DFT results

Zr3Cu3Al2 (space group P63/mcm, No. 193)
functional: r²SCAN
conventional cell volume: 267.0 Å³
number of formula units Z: 2

Nb4Ta2C3 (space group C2/m)
functional: r²SCAN
conventional cell volume: 252.3 Å³
number of formula units Z: 2
volume per atom: 14.02 Å³

MgRhPb (space group Pnma, No. 62)
functional: r²SCAN
conventional cell volume: 229.3 Å³
number of formula units Z: 4

Be2Hg2ZnS5 (space group I-4m2)
functional: LDA
conventional cell volume: 374.8 Å³
number of atoms in the cell: 20

Ga3Al5As8 (space group Cm)
functional: PET-MAD-S 1.6+D3(BJ) (machine-learned potential)
conventional cell volume: 721.1 Å³
number of atoms in the cell: 32

Rb2PaTaO6 (space group P4mm, No. 99)
functional: r²SCAN
conventional cell volume (Z = 1): 152.4 Å³

Mg3Cu4Ga (space group I4/mmm, No. 139)
functional: HSE06
conventional cell volume: 239.0 Å³
number of formula units Z: 2

CrSb2 (space group Pnnm)
functional: r2SCAN0
conventional cell volume: 142.9 Å³
number of atoms in the cell: 6

MnCrGeO6 (space group C2/m, No. 12)
functional: r2SCAN+U
conventional cell volume: 336.2 Å³
number of atoms in the cell: 36

zinc-blende BP (space group F-43m)
functional: HSE06+D3
conventional cell volume (Z = 4): 90.16 Å³

LaZrZn2Sb2 (space group P-3m1, No. 164)
functional: r²SCAN
conventional cell volume: 140.9 Å³
number of formula units Z: 1

xenon (space group Fm-3m, No. 225)
functional: vdW-DF3-opt2
conventional cell volume: 227.6 Å³
number of atoms in the cell: 4
volume per atom: 56.89 Å³

lithium tetrachlorozincate (space group I-42m, No. 121)
functional: r²SCAN
conventional cell volume: 326.6 Å³
number of atoms in the cell: 14

Zn5Ga12O2N14 (space group Imm2)
functional: r²SCAN
conventional cell volume (66 atoms): 866.6 Å³
volume per atom: 13.13 Å³

C15H12ClN5O (space group P21, No. 4)
functional: r2SCAN+rVV10
conventional cell volume: 682.0 Å³
number of atoms in the cell: 68

AlP2N3 (space group P-6m2, No. 187)
functional: PBE+D3(BJ)
conventional cell volume (12 atoms): 139.8 Å³
volume per atom: 11.65 Å³

NbPd9Au2 (space group I4/mmm, No. 139)
functional: PBEsol
conventional cell volume: 723.8 Å³
number of atoms in the cell: 48

Mn3Co4Sn (space group I4/mmm, No. 139)
functional: r²SCAN
conventional cell volume: 197.1 Å³
number of atoms in the cell: 16
volume per atom: 12.32 Å³

Mg2Hg4S2TeSe3 (space group P1, No. 1)
functional: PET-OMat-S+D3(BJ) (machine-learned potential)
conventional cell volume: 334.3 Å³
number of atoms in the cell: 12

Rb2CdF2Br2 (space group I4/mmm, No. 139)
functional: B3LYP+SOC
conventional cell volume: 385.8 Å³
number of atoms in the cell: 14

GdRh2Be2 (space group P-3m1, No. 164)
functional: PBE
conventional cell volume: 81.00 Å³
number of formula units Z: 1

Zr3Os (space group I-42m, No. 121)
functional: r²SCAN
conventional cell volume (32 atoms): 665.3 Å³

silicon carbide (space group P63/mmc, No. 194)
functional: LDA
conventional cell volume: 33.06 Å³
number of atoms in the cell: 4

ReWCr10 (space group P-1)
functional: PBEsol
conventional cell volume (12 atoms): 142.6 Å³